First-principles data

## Sr3Pt3Zn2 (Cmcm, No. 63)
r²SCAN results
density of states at the Fermi level: 0.35 per eV per atom

## Fe4CoNi3 (P4/mmm)
GGA-PBEsol results
V/N: 10.8 Å3/atom

## CuMnNp2O8 (P-1, No. 2)
r2SCAN+U results
E_hull: 63 meV atom⁻¹
D_calc: 8.03 g/cc

## Ba2CmSbO6 (R-3, No. 148)
r²SCAN results
electron effective mass for density of states calculations: 0.42 m_0
Nc at 300 K: 6.9e+18 cm⁻³
energy offset of the next same-spin conduction band: 0.50 eV
effective hole mass: 1.6 m_0
hole density-of-states effective mass: 3.3 m_0
effective valence band density of states (300 K): 1.5e+20 cm⁻³

## LaSeO3F (P-1, No. 2)
HSE results
computed band-gap energy: 5.69 eV

## non-crystalline Si21.1Y10.9Sc4.4O60.4N3.2
HSE results
remark: a learned potential made the glass
computed electronic gap counting tail states: 5.185 eV

## Ga5PAs4 (I-4m2), -0.8% biaxial strain in the (001) plane
GFN1-xTB (tight binding) results
V/N: 23.5 Å3/atom

## RaTlBi (P3m1, No. 156)
HSE results
computed smallest direct band-gap energy Eg,dir: 1.00 eV
computed band gap in the presence of spin-orbit coupling: 0.19 eV
computed lowest direct bandgap including spin-orbit interaction: 0.28 eV